First-principles data

Crystal & Symmetry & Method & Volume of the conventional unit cell [Å³] & Number of atoms in the cell \\
\hline
PbNi6O8 & Fm-3m & r2SCAN+U & 618.6 & 60 \\